Computed values

Ni$_{2}$GaAl (P4/mmm, #123), (110) slab; RPBE; hydrogen adsorption energy calculated with the RPBE functional: -0.19 eV; ΔE$_{ads}$(CH$_{3}$) at the RPBE level: 1.14 eV; ΔE_H* − ΔE_CH$_{3}$* from RPBE: -1.33 eV
Pd3Te (I-4), (110) surface; RPBE; hydrogen adsorption energy calculated with the RPBE functional: 0.00 eV
NpNi$_{2}$Si$_{2}$ (I4/mmm, #139), (103) slab; RPBE; hydrogen adsorption energy calculated with the RPBE functional: -0.36 eV; sulfur adsorption energy calculated with the RPBE functional: -2.08 eV; ΔE_H* − ΔE_S* (RPBE): 1.72 eV
Ta$_{3}$Te$_{2}$ (I4/mmm, #139), (001) slab; RPBE; hydrogen adsorption energy calculated with the RPBE functional: 0.46 eV